{"compound": "C9H12CuN4O6", "space_group": "P-1", "method": "r2SCAN+rVV10", "mean Bader basin volume (Cu) [Å³]": 11.8, "mean Bader basin volume (C) [Å³]": 8.7, "mean Bader basin volume (O) [Å³]": 17.1, "mean Bader basin volume (N) [Å³]": 12.3, "mean Bader basin volume (H) [Å³]": 4.3}
{"compound": "Ca2AuSi", "space_group": "R3m", "method": "r2SCAN+rVV10", "mean Bader basin volume (Ca) [Å³]": 28.3, "mean Bader basin volume (Au) [Å³]": 33.4, "mean Bader basin volume (Si) [Å³]": 26.9}
{"compound": "α-cristobalite-type beryllium fluoride", "method": "r2SCAN meta-GGA", "mean Bader basin volume (Be) [Å³]": 1.3, "mean Bader basin volume (F) [Å³]": 16.4}
{"compound": "half-Heusler TmNiBi", "method": "r2SCAN meta-GGA", "mean Bader basin volume (Tm) [Å³]": 16.1, "mean Bader basin volume (Ni) [Å³]": 17.4, "mean Bader basin volume (Bi) [Å³]": 31.1}
{"compound": "Hg(IO3)2", "space_group": "P21", "method": "r2SCAN+rVV10", "mean Bader basin volume (Hg) [Å³]": 18.2, "mean Bader basin volume (I) [Å³]": 15.9, "mean Bader basin volume (O) [Å³]": 14.9}
{"compound": "Sr2NiAgN", "space_group": "P4/mmm", "method": "r2SCAN meta-GGA", "mean Bader basin volume (Sr) [Å³]": 19.0, "mean Bader basin volume (Ni) [Å³]": 19.7, "mean Bader basin volume (Ag) [Å³]": 33.0, "mean Bader basin volume (N) [Å³]": 14.7}
{"compound": "Pb3OSeS", "space_group": "P2_1/m", "method": "r2SCAN+rVV10", "mean Bader basin volume (Pb) [Å³]": 25.1, "mean Bader basin volume (O) [Å³]": 13.8, "mean Bader basin volume (Se) [Å³]": 33.1, "mean Bader basin volume (S) [Å³]": 26.6}
{"compound": "FePd5Cu6", "space_group": "Immm", "method": "r2SCAN meta-GGA", "mean Bader basin volume (Fe) [Å³]": 11.1, "mean Bader basin volume (Pd) [Å³]": 15.7, "mean Bader basin volume (Cu) [Å³]": 11.3}
{"compound": "CaLa3Sb4", "space_group": "Pm-3m", "method": "r2SCAN+rVV10", "mean Bader basin volume (Ca) [Å³]": 15.5, "mean Bader basin volume (La) [Å³]": 24.4, "mean Bader basin volume (Sb) [Å³]": 46.4}
{"compound": "Sc2NiRu5B2", "space_group": "P4/mbm", "method": "r2SCAN meta-GGA", "mean Bader basin volume (Sc) [Å³]": 9.5, "mean Bader basin volume (Ni) [Å³]": 11.6, "mean Bader basin volume (Ru) [Å³]": 16.2, "mean Bader basin volume (B) [Å³]": 7.8}
{"compound": "Ta2VPt", "space_group": "Ama2", "method": "r2SCAN meta-GGA", "mean Bader basin volume (Ta) [Å³]": 15.3, "mean Bader basin volume (V) [Å³]": 11.2, "mean Bader basin volume (Pt) [Å³]": 22.9}
{"compound": "C7H4O6Ru", "space_group": "P21/c", "method": "r2SCAN+rVV10", "mean Bader basin volume (Ru) [Å³]": 15.0, "mean Bader basin volume (H) [Å³]": 5.1, "mean Bader basin volume (C) [Å³]": 9.5, "mean Bader basin volume (O) [Å³]": 18.4}